Calculated properties

According to r²SCAN+rVV10, Pm-3m YPd3(111) on Fm-3m Au(111) has a work of separation of 3.10 J/m², a shortest distance across of 2.84 Å and a contact potential of -1.01 eV.